Reported measurements

## EuTe (rock salt, Fm-3m, Z = 4, bulk)
Measured results
cell volume V: 287.2 Å³, or 35.90 Å³ per atom

## GdH2 (fcc, Fm-3m, Z = 4)
Measured results
cell volume V: 149.1 Å³, or 12.43 Å³ per atom